Simulation summary

the Ba-Ir-Cu compound BaIrCu2 (space group R3m, No. 160) was studied in r²SCAN, where its unit cell volume (hexagonal axes, 12 atoms) equals 263.4 Å³ and its volume per atom equals 21.95 Å³. W2SiGe3 (space group Amm2, No. 38) was studied in r²SCAN, where its unit cell volume equals 175.7 Å³, its number of formula units Z equals 2 and its volume per atom equals 14.64 Å³. Within HSE, Zn2GeSeS3 (space group Cm, No. 8) is found to have a unit cell volume of 314.9 Å³ and a number of formula units Z of 2. Within HSE, PdGeF6 (space group R-3m, No. 166) is found to have a unit cell volume (hexagonal axes) of 392.4 Å³ and a number of formula units Z of 3. RbAuCO3 (space group Cmmm, No. 65) was studied in HSE06+D3, where its unit cell volume (24 atoms) equals 380.9 Å³. Within SevenNet-0 (machine-learned potential), the lanthanum cadmium sulfide La2CdS4 (space group Fd-3m, No. 227) is found to have a unit cell volume of 1649 Å³, a number of atoms in the cell of 56 and a volume per atom of 29.45 Å³. the tin antimonide SnSb3 (space group R-3m, No. 166) was studied in r²SCAN, where its unit cell volume (hexagonal axes, 24 atoms) equals 740.4 Å³. the vanadium aluminum carbide V2AlC (space group R3m, No. 160) was studied in r²SCAN, where its unit cell volume (hexagonal axes, Z = 3) equals 142.2 Å³. MgAg2GeSe4 (space group I-42m, No. 121) was studied in HSE, where its unit cell volume (Z = 2) equals 417.7 Å³. Within GGA-PBEsol, Ir6Zn3Al2Ga (space group Immm) is found to have a unit cell volume (Z = 2) of 321.5 Å³ and a volume per atom of 13.40 Å³. the lutetium aluminum gallium oxide Lu2AlGaO6 (space group R3, No. 146) was studied in MACE-MPA-0 (machine-learned potential), where its unit cell volume (hexagonal axes) equals 330.4 Å³ and its number of formula units Z equals 3. ordered Sn0.5Ge0.5O2 (space group P-421m, No. 113) was studied in GGA-PBE, where its unit cell volume (12 atoms) equals 135.8 Å³. Within GGA-PBEsol, the hafnium zirconium niobium oxide Hf2ZrNbO8 (space group Pmm2, No. 25) is found to have a unit cell volume of 128.9 Å³ and a number of atoms in the cell of 12. the europium palladium germanide Eu4Pd7Ge6 (space group Im-3m, No. 229) was studied in r²SCAN, where its unit cell volume (34 atoms) equals 662.7 Å³ and its volume per atom equals 19.49 Å³. ordered PbS0.5Se0.5 (space group P4/nmm, No. 129) was studied in PET-OMat-S (machine-learned potential), where its unit cell volume equals 228.7 Å³ and its number of atoms in the cell equals 8. Within GGA-PBEsol, BaLa4Cu4Au (space group Cmcm) is found to have a unit cell volume of 1013 Å³ and a number of atoms in the cell of 40.